First-principles data

Calculations on CoRhSb2 in No. 51 with r2SCAN yield a Co-3d N(E_F) per eV per Co atom of 0.72, a Rh-4d N(E_F) per eV per Rh atom of 0.42, a Sb-5s N(E_F) per eV per Sb atom of 0.035 and a Sb-5p N(E_F) per eV per Sb atom of 0.28.
Calculations on ZrPtZn2 in Cmcm with r2SCAN yield a Zr-4d N(E_F) per eV per Zr atom of 1.36, a Pt-5d N(E_F) per eV per Pt atom of 0.24 and a Zn-3d N(E_F) per eV per Zn atom of 0.016.
With r2SCAN, we obtain for Y6GeP2Se3 in No. 12 an Y-4d N(E_F) per eV per Y atom of 0.48, a Ge-4s N(E_F) per eV per Ge atom of 0.002, a Ge-4p N(E_F) per eV per Ge atom of 0.13, a P-3p N(E_F) per eV per P atom of 0.061 and a Se-4p N(E_F) per eV per Se atom of 0.068.
Calculations on Sr2CaSbO6 in No. 12 with r2SCAN yield a Sr-4d N(E_F) per eV per Sr atom of 0.077, a Ca-3d N(E_F) per eV per Ca atom of 0.044, a Sb-5s N(E_F) per eV per Sb atom of 0.001, a Sb-5p N(E_F) per eV per Sb atom of 0.005 and an O-2p N(E_F) per eV per O atom of 1.04.
With r²SCAN+rVV10, we obtain for Ba2SnGeTe5 in No. 36 a Te-5p N(E_F) per eV per Te atom of 0.20.
With r2SCAN, we obtain for Ti2Ni9Zn in No. 123 a Ti-3d N(E_F) per eV per Ti atom of 0.24, a Ni-3d N(E_F) per eV per Ni atom of 0.53 and a Zn-3d N(E_F) per eV per Zn atom of 0.013.
Calculations on BiP2O7 in No. 4 with r2SCAN yield a Bi-6s N(E_F) per eV per Bi atom of 0.66, a Bi-6p N(E_F) per eV per Bi atom of 0.019, a P-3p N(E_F) per eV per P atom of 0.024 and an O-2p N(E_F) per eV per O atom of 0.27.
Calculations on Ti2NbP2 in No. 127 with r2SCAN yield a Ti-3d N(E_F) per eV per Ti atom of 0.77, a Nb-4d N(E_F) per eV per Nb atom of 0.99 and a P-3p N(E_F) per eV per P atom of 0.13.
Calculations on Cu14AlSi in No. 38 with r2SCAN yield a Cu-3d N(E_F) per eV per Cu atom of 0.10, an Al-3p N(E_F) per eV per Al atom of 0.33 and a Si-3p N(E_F) per eV per Si atom of 0.37.
Calculations on La3Rh4In4 in No. 71 with r2SCAN yield a La-5d N(E_F) per eV per La atom of 0.48, a La-4f N(E_F) per eV per La atom of 0.072, a Rh-4d N(E_F) per eV per Rh atom of 0.39, an In-5s N(E_F) per eV per In atom of 0.045 and an In-5p N(E_F) per eV per In atom of 0.47.
Calculations on Sr3Ag4Sn4 in No. 71 with r2SCAN yield a Sr-4d N(E_F) per eV per Sr atom of 0.52, an Ag-4d N(E_F) per eV per Ag atom of 0.095, a Sn-5s N(E_F) per eV per Sn atom of 0.022 and a Sn-5p N(E_F) per eV per Sn atom of 0.88.
Calculations on CoNSe in C2/m with r²SCAN+rVV10 yield a Co-3d N(E_F) per eV per Co atom of 0.80, a N-2p N(E_F) per eV per N atom of 0.004 and a Se-4p N(E_F) per eV per Se atom of 0.43.
Calculations on La2Co4InGe3 in No. 115 with r2SCAN yield a La-5d N(E_F) per eV per La atom of 0.65, a La-4f N(E_F) per eV per La atom of 0.093, a Co-3d N(E_F) per eV per Co atom of 0.55, an In-5s N(E_F) per eV per In atom of 0.056, an In-5p N(E_F) per eV per In atom of 0.26 and a Ge-4s N(E_F) per eV per Ge atom of 0.038.
Calculations on ScIrGa3 in No. 221 with r2SCAN yield a Sc-3d N(E_F) per eV per Sc atom of 0.58, an Ir-5d N(E_F) per eV per Ir atom of 0.49, a Ga-4s N(E_F) per eV per Ga atom of 0.049 and a Ga-4p N(E_F) per eV per Ga atom of 0.19.
With r2SCAN, we obtain for V5Co in No. 65 a V-3d N(E_F) per eV per V atom of 0.88 and a Co-3d N(E_F) per eV per Co atom of 0.43.
With r2SCAN, we obtain for Ni2Pt3Ag in No. 123 a Ni-3d N(E_F) per eV per Ni atom of 1.23, a Pt-5d N(E_F) per eV per Pt atom of 0.57 and an Ag-4d N(E_F) per eV per Ag atom of 0.098.